crystal; space group; theory; result
kamchatkite (KCu₃O(SO₄)₂Cl); Pnma, No. 62; r²SCAN; "n-type DOS effective mass 7.5 m₀; effective density of states in the conduction band at 300 K 5.2e+20 per cm³; E(next same-spin CB) − E(lowest CB) 0.00 eV; effective mass of holes 22 m₀; valence-band density-of-states effective mass 11 m₀; effective density of states for holes at T = 300 K 8.9e+20 per cm³"
TlInPaBr₆; P3̄1c, No. 163; r2SCAN+rVV10; "n-type DOS effective mass 13 m₀; effective density of states in the conduction band at 300 K 1.2e+21 per cm³; E(next same-spin CB) − E(lowest CB) 0.00 eV; energy offset to the CBM of the other spin channel 0.42 eV; valence-band density-of-states effective mass 21 m₀; effective density of states for holes at T = 300 K 2.4e+21 per cm³"
RbPu(SO4)2; P2/c; r²SCAN; "n-type DOS effective mass 34 m₀; effective density of states in the conduction band at 300 K 4.9e+21 per cm³; E(next same-spin CB) − E(lowest CB) 0.03 eV; valence-band density-of-states effective mass 27 m₀; effective density of states for holes at T = 300 K 3.4e+21 per cm³; energy separation to the next valence band of the same spin 0.18 eV"
CsKNaSb; P3̄m1, No. 164; r2SCAN+rVV10; "n-type DOS effective mass 0.19 m₀; effective density of states in the conduction band at 300 K 2e+18 per cm³; energy of the next conduction band above the lowest one 1.69 eV; effective mass of holes 2.6 m₀; valence-band density-of-states effective mass 4.2 m₀; effective density of states for holes at T = 300 K 2.1e+20 per cm³"